Compound; Symmetry; System; Method; Remark; Result
Pt-Ni-Cu compound PtNiCu2; P4/mmm, No. 123; -; PBEsol; -; "density of states within about 0.4 eV of the Fermi level 1.347 states/eV per atom; largest spin moment on one atom 0.000 μB"
zirconium molybdenum aluminum nitride Zr3MoAl2N2; P3m1, No. 156; vanadium substitutional on zirconium (site 1 of 3), site fraction 1/12; SOGGA11; -; density of states within about 0.4 eV of the Fermi level 0.496 states/eV per atom
SrPtPb; P213; +3% biaxial strain in the (001) plane; r2SCAN; -; "density of states within about 0.4 eV of the Fermi level 0.473 states/eV per atom; energy relative to the unstrained cell 10.62 meV/atom; mean in-plane stress, positive in tension 1.847 GPa"
ordered Fe5Sn0.5Si0.5; C2/m, No. 12; -; r2SCAN; -; "density of states within about 0.4 eV of the Fermi level 0.598 states/eV per atom; spin polarisation near the Fermi level -41.26 %; largest spin moment on one atom 2.757 μB"
Ti2Pt2S3Se5; Pm, No. 6; -; LDA; -; density of states within about 0.4 eV of the Fermi level 0.281 states/eV per atom
gadolinium osmium silicide GdOs2Si2; I4/mmm, No. 139; ruthenium substitutional on osmium, site fraction 1/10; HSEsol; -; "density of states within about 0.4 eV of the Fermi level 0.370 states/eV per atom; spin polarisation near the Fermi level -3.59 %; net spin moment of the cell 36.23 μB; largest spin moment on one atom 7.141 μB"
GeSi6C; Pmm2; neutral C vacancy, 32-atom cell; GFN1-xTB (tight binding); -; density of states within about 0.4 eV of the Fermi level 0.232 states/eV per atom
iron niobium fluoride FeNbF6; Fm-3m, No. 225; spins antiparallel between neighbouring (001) planes; vdW-DF2; -; "density of states within about 0.4 eV of the Fermi level 0.614 states/eV per atom; largest spin moment on one atom 3.556 μB"
Mn4Rh4CuIr3Si4; P-43m, No. 215; -; HSE06; -; "density of states within about 0.4 eV of the Fermi level 0.211 states/eV per atom; spin polarisation near the Fermi level 45.05 %; largest spin moment on one atom 4.044 μB"
Ag-Ru-Al-In compound AgRu2Al3In; Amm2, No. 38; +1.2% (001) biaxial strain; PBEsol; -; "density of states within about 0.4 eV of the Fermi level 0.435 states/eV per atom; energy relative to the unstrained cell 2.269 meV/atom; mean in-plane stress, positive in tension 2.080 GPa"
molybdenum vanadium sulfide Mo3VS8; P63/mmc, No. 194; -; rVV10; -; "density of states within about 0.4 eV of the Fermi level 0.384 states/eV per atom; shear modulus (Hill average) 32.70 GPa; Young's modulus (Hill average) 82.36 GPa; highest zone-centre vibration of the computed cell 422.2 cm⁻¹; energy relative to the Pmm2 order 1.775 meV/atom; Poisson's ratio (Hill average) 0.259"
zirconium platinum silicide Zr2PtSi2; P4/mbm, No. 127; -; r2SCAN; -; density of states within about 0.4 eV of the Fermi level 0.404 states/eV per atom
Zr-V-Mo-Ga compound ZrVMoGa4; I-4m2, No. 119; -; HSE06; -; "density of states within about 0.4 eV of the Fermi level 0.393 states/eV per atom; shear modulus (Hill average) 96.06 GPa; Young's modulus (Hill average) 239.4 GPa; highest zone-centre vibration of the computed cell 294.8 cm⁻¹; Poisson's ratio (Hill average) 0.246; longitudinal speed of sound in a polycrystal 6.028 km/s"
AlB2-type ZrB2; -; -; TM; -; density of states within about 0.4 eV of the Fermi level 0.104 states/eV per atom
Mn-Al compound MnAl12; Im-3, No. 204; -; rMS-RPBEl; -; density of states within about 0.4 eV of the Fermi level 0.278 states/eV per atom
CoPtNi2Si2; P4mm; -; r2SCAN; -; density of states within about 0.4 eV of the Fermi level 0.657 states/eV per atom
calcium lutetium cobalt phosphide Ca2LuCo7P3; I-4m2, No. 119; -; r2SCAN; doubtful: the cell isn't fully relaxed; "density of states within about 0.4 eV of the Fermi level 0.687 states/eV per atom; spin polarisation near the Fermi level -24.92 %; largest spin moment on one atom 1.780 μB"
Nb-In compound Nb3In; Pm-3n, No. 223; hafnium substitutional on indium, site fraction 1/8; HSE12; -; density of states within about 0.4 eV of the Fermi level 0.811 states/eV per atom
Zr-Pt-Ga compound ZrPtGa; P63/mmc, No. 194; -; r2SCAN; -; density of states within about 0.4 eV of the Fermi level 0.565 states/eV per atom
Rh-Ga compound Rh2Ga5; P-1, No. 2; -; r²SCAN+SOC; -; density of states within about 0.4 eV of the Fermi level 0.206 states/eV per atom
PbGe13Si2; P3m1, No. 156; -; r2SCAN; -; density of states within about 0.4 eV of the Fermi level 0.082 states/eV per atom
Ti3TaRu2; P4/mmm; neutral Ta-on-Ru antisite, 24-atom cell; PBEsol; -; density of states within about 0.4 eV of the Fermi level 0.833 states/eV per atom
Rh5Pt; P4/mmm; -; rVV10; -; density of states within about 0.4 eV of the Fermi level 1.464 states/eV per atom
lanthanum indium germanide La2InGe2; P4/mbm, No. 127; -; HSE06; -; density of states within about 0.4 eV of the Fermi level 0.381 states/eV per atom
Ga3Al3N5P; Pmm2, No. 25; under uniaxial strain of -1.5% in the [010] direction; r2SCAN; doubtful: the average over energy may be far from the value at the Fermi level itself, and can even change the other way; density of states within about 0.4 eV of the Fermi level 0.032 states/eV per atom
La-Zn-Sn compound La2Zn5Sn; P21/m, No. 11; -; OFR2; -; density of states within about 0.4 eV of the Fermi level 0.473 states/eV per atom
TiW4Si3C8; P3m1, No. 156; -; MS-B86bl; -; density of states within about 0.4 eV of the Fermi level 0.435 states/eV per atom
hafnium titanium carbide Hf5Ti2C7; C2/m, No. 12; silicon substitutional on carbon (site 2 of 4), site fraction 1/21; HSE06; -; density of states within about 0.4 eV of the Fermi level 0.122 states/eV per atom
Ba-Ca-Mg compound Ba3CaMg; Cmcm, No. 63; -; r2SCAN; -; density of states within about 0.4 eV of the Fermi level 1.360 states/eV per atom
Mn-Co-Pt compound Mn9CoPt2; P-3m1, No. 164; -; HSE06; not the ground state; "density of states within about 0.4 eV of the Fermi level 0.376 states/eV per atom; spin polarisation near the Fermi level 5.15 %"
niobium sulfide NbS; P3m1, No. 156; cerium substitutional on niobium, site fraction 1/18; PBEsol; -; density of states within about 0.4 eV of the Fermi level 0.719 states/eV per atom
Au5AgSb; P4/mmm; Si substituting for Sb, 1 in 4; r2SCAN; doubtful; density of states within about 0.4 eV of the Fermi level 0.323 states/eV per atom